Task: estimate the DFT-PBEsol result for CrMn2 in Fd-3m, No. 227.
Answer: cell volume 261.5 Å³, number of formula units Z 8 and volume per atom 10.90 Å³

Q: What does r2SCAN+D3(BJ) give for In2SSe2 in R3m, No. 160?
A: The conventional cell volume (hexagonal axes, Z = 3) is 365.4 Å³ and the volume per atom is 24.36 Å³.

Q: What does DFT-PBEsol give for Y3Ni4Pb4 in Immm?
A: The unit cell volume is 443.3 Å³ and the number of atoms in the cell is 22.

Task: estimate the DFT-r2SCAN result for In6RhZn2Zr2 in P4/mmm, No. 123.
Answer: unit cell volume (Z = 1) 223.2 Å³ and volume per atom 20.29 Å³

Q: What does DFT (LDA) give for AsGaInN in R3m, No. 160?
A: The cell volume (hexagonal axes, Z = 3) is 218.4 Å³.

Q: What does DFT-PBE give for Au2MoO6Ti in P4/mmm, No. 123?
A: The volume of the conventional unit cell is 121.1 Å³ and the number of formula units Z is 1.

Q: What does HISS give for Ti2MoAlN2 in Imm2?
A: The volume of the conventional unit cell (12 atoms) is 141.3 Å³.

Task: estimate the DFT-PBEsol result for CaYScTe2Se2 in P2/m.
Answer: cell volume V 200.3 Å³ and number of atoms in the cell 7